Computed values

Within r²SCAN, amorphous Ge40Te36Se24 (remark: a learned potential made the glass) is found to have a static dielectric constant of 23.1. glassy ZnO-SnO2-WO3-Ga2O3 (molar ratio 44.1:26.9:21.5:7.5) was studied in r²SCAN (remark: a learned potential made the glass), where its static dielectric constant equals 11.773. Within r²SCAN, glassy SiO2-MgO (molar ratio 75:25) (remark: a learned potential made the glass) is found to have a static dielectric constant of 5.340. amorphous Ta78Nb12Hf10 oxide was studied in r²SCAN (remark: a learned potential made the glass), where its static dielectric constant equals 17.625. Within r²SCAN, glassy Se47Te30Ge23 (remark: a learned potential made the glass) is found to have a static dielectric constant of 13.109. glassy La2O3-ZrO2-Al2O3 (molar ratio 37.7:46.2:16.2) was studied in r²SCAN (remark: a learned potential made the glass), where its static dielectric constant equals 22.640. glassy TiO2-Ta2O5 (molar ratio 69.3:30.7) was studied in r²SCAN (remark: a learned potential made the glass), where its static dielectric constant equals 21.898. amorphous Si50Sr32Zr18 oxynitride with 35% N was studied in r²SCAN (remark: a learned potential made the glass), where its static dielectric constant equals 12.488. Within r²SCAN, glassy TiO2-SiO2-Y2O3-Ta2O5 (molar ratio 74.4:14.4:7.2:3.9) (remark: a learned potential made the glass) is found to have a static dielectric constant of 21.127. Within r²SCAN, glassy SiO2-TiO2-CaO (molar ratio 75:14:11) (remark: a learned potential made the glass) is found to have a static dielectric constant of 5.871. glassy La18.18O63.64Si18.18 was studied in r²SCAN (remark: a learned potential made the glass), where its static dielectric constant equals 13.55 and its ion-clamped dielectric constant equals 3.26. Within r²SCAN, glassy SiO2-ZnO-B2O3 (molar ratio 43.4:42.3:14.3) (remark: a learned potential made the glass) is found to have a static dielectric constant of 6.350. glassy SnO2-Ga2O3 (molar ratio 81.7:18.3) was studied in r²SCAN (remark: a learned potential made the glass), where its static dielectric constant equals 14.389. Within r²SCAN, glassy Se86Sn14 (remark: a learned potential made the glass) is found to have a static dielectric constant of 10.508. Within r²SCAN, glassy Sb50S28Te22 (remark: a learned potential made the glass) is found to have a static dielectric constant of 33.861. glassy Te47Ge21As18Se14 was studied in r²SCAN (remark: a learned potential made the glass), where its static dielectric constant equals 17.229.